Computed values

Formula, Symmetry, Functional, Result
NaCrCl3, Pnma, r2SCAN+rVV10, unit cell volume (Z = 4) 421.6 Å³
CsK2OCl, P4/mbm, HSE06, unit cell volume (10 atoms) 304.6 Å³
SnAsTe3, R3m, r2SCAN+rVV10, "unit-cell volume (hexagonal axes, 15 atoms) 449.3 Å³"
YRh2B2, Fddd, PET-OMAD-S (machine-learned potential), unit cell volume (Z = 8) 558.2 Å³; volume per atom 13.96 Å³
ZrSSe, P3m1, r2SCAN+rVV10, unit cell volume (Z = 1) 72.78 Å³; volume per atom 24.26 Å³
orthorhombic BaCeO3, Pnma, r²SCAN, conventional cell volume 343.0 Å³; number of formula units Z 4; volume per atom 17.15 Å³
Lu3Zn3Ge2TaO14, P321, HSE06, unit cell volume 285.9 Å³; number of atoms in the cell 23
V5CoSi2, P-4m2, PBEsol, unit cell volume (Z = 1) 96.70 Å³
NaLiGa8, C2/m, PET-MAD-S 1.6 (machine-learned potential), volume of the conventional unit cell 381.0 Å³; number of formula units Z 2; volume per atom 19.05 Å³
TlNiPdF5, Imma, r2SCAN+U, cell volume 480.6 Å³; number of atoms in the cell 32
Sr8O7, Fm-3m, r²SCAN, volume of the conventional unit cell 1133 Å³; number of atoms in the cell 60; volume per atom 18.89 Å³
Nb2Mo2VCr3C4, I4mm, PBEsol, cell volume (Z = 2) 267.4 Å³